Calculations on ordered Ga0.25Al0.75N (Pm, no. 6) (evaluated at temperature T = 300 K) with r²SCAN yield a cubic forces at classical thermal displacements percent of harmonic of 13, a four phonon percent of heat carrying phonons scattering of 2 and a tunnelling percent of conductivity of 0.00.
Calculations on Bi4MgTe7 (P-3m1) (at 300 K) with r²SCAN+rVV10 yield a cubic forces at classical thermal displacements percent of harmonic of 22, a four phonon percent of heat carrying phonons scattering of 8 and a tunnelling percent of conductivity of 9.
Calculations on TiOBr (Pmmn, no. 59) (evaluated at temperature T = 300 K) with r²SCAN+U+rVV10 yield a cubic forces at classical thermal displacements percent of harmonic of 17, a four phonon percent of heat carrying phonons scattering of 16 and a tunnelling percent of conductivity of 2.
Calculations on Cu3(PO4)2 (P-1, no. 2) (evaluated at temperature T = 300 K) with r²SCAN yield a cubic forces at classical thermal displacements percent of harmonic of 15, a four phonon percent of heat carrying phonons scattering of 16 and a tunnelling percent of conductivity of 6.